Calculated properties

With r2SCAN, we obtain for V2C (vanadium hemicarbide) in P-3m1, no. 164 a volume of the unit cell of 32.28 Å³, a number of formula units Z of 1 and a volume per atom of 10.76 Å³.